{"compound": "orthorhombic PbCd2Se3", "space_group": "Imm2", "method": "SevenNet-l3i5 (machine-learned potential)", "lowest ω_opt(Γ) (< 0 if imaginary) [cm^-1]": 23.34}